DFT results

At the DFT-r2SCAN level, the (110) surface of Y2HfIr3 (P4/mmm) (ending in Y2HfIr3 over Y2HfIr3) shows an azimuthally averaged tensile surface stress of 4.6 N/m.
According to DFT-r2SCAN, monoclinic Ga2 Mg2 N4 Sr1 (Cm, no. 8) (remark: signs depend on the cell's orientation) has an electro-optic coefficient r11 of -2.28 pm/V, an electro-optic coefficient r31 of -2.21 pm/V, an electro-optic coefficient r53 of -1.87 pm/V, an electro-optic coefficient r62 of 1.82 pm/V, an electro-optic coefficient r33 of 1.13 pm/V and an electro-optic coefficient r21 of 0.71 pm/V.
According to r2SCAN+rVV10, Pnma PdSi(111) on F-43m ZnTe(110) (remark: this method failed a lab check: work of separation) has a work of separation per unit area of 0.912 J m-2.
At the HSE06+SOC level, holes in Sc2S3 (C2/m) shows a maximum S²σ/τ at 300 K for abs(S) ≥ 100 μV/K of 7.0 ×10¹⁰ W/(m K² s).
According to r2SCAN+rVV10, KAg2PS4 (I-42m) has a shear modulus G of 16 GPa and a Young's modulus E of 42 GPa.
At the DFT-r2SCAN level, trigonal C2 Pd1 Rb2 (P-3m1, no. 164) shows an elastic modulus c11 of 36.8 GPa, an elastic modulus c12 of 18.1 GPa, an elastic modulus c13 of 10.2 GPa, an elastic modulus c33 of 234 GPa, an elastic modulus c44 of 4.9 GPa and an elastic modulus c14 of -2.5 GPa.
At the DFT-r2SCAN level, Ag3NbCl2F6 (C2/m) shows a m_e* at 2° from the ab-plane normal of 11 mₑ.
At the DFT-r2SCAN level, tetragonal Al2 In1 Y2 (P4/mbm, no. 127) shows a DOS(E_F) of 0.55 per eV per atom.
At the DFT-r2SCAN level, orthorhombic Cu2 S3 Sn1 (Cmc21, no. 36) shows a u_rms(Cu) along a at 298 K of 0.128 Å, a root mean square displacement (RMSD) of Cu along the crystallographic b axis at 298 K of 0.127 Å, a r.m.s. amplitude of thermal vibration of Cu along the c-axis at T = 298 K of 0.123 Å, a u_rms(Sn) along a at 298 K of 0.097 Å, a root mean square displacement (RMSD) of Sn along the crystallographic b axis at 298 K of 0.098 Å and a r.m.s. amplitude of thermal vibration of Sn along the c-axis at T = 298 K of 0.095 Å.
At the DFT-HSE06 level, Fe2Co2Si (R-3m) shows an average DOS within approximately ±0.2 eV of the Fermi level of 0.298 states/eV per atom, a spin polarization P close to the Fermi level of -19.56 % and a maximum local spin moment of 2.960 μ_B.
At the r2SCAN+rVV10 level, GaSi2As (I-42d) shows a formation energy per atom of 0.00 eV atom⁻¹.
At the DFT-r2SCAN level, CaAg2In3 (Immm) shows a mean Bader atomic volume of calcium of 14.7 Å3, a mean Bader atomic volume of silver of 24.6 Å3 and a mean Bader atomic volume of indium of 25.9 Å3.